With r2SCAN+D3(BJ), we obtain for monoclinic HfPt2S10Ta2 (space group C2/m, monoclinic) a shortest Ta–neighbor distance in the first coordination shell of 2.408 angstrom and a longest Ta bond length in the first coordination shell of 2.528 angstrom.